r2SCAN+rVV10 run on PdSr2LiH5 (No. 47) finished: unit cell volume = 111.0 Å³, number of atoms in the cell = 9
revPBE run on ZnGd2BaO5 (No. 62) finished: cell volume V (Z = 4) = 538.2 Å³, volume per atom = 14.95 Å³
MACE-MPA-0 (machine-learned potential) run on Al2Ti6O (No. 164) finished: cell volume V = 135.7 Å³, number of atoms in the cell = 9, volume per atom = 15.07 Å³
PET-MAD-S 1.6 (machine-learned potential) run on TlKO2 (No. 164) finished: cell volume V (4 atoms) = 63.92 Å³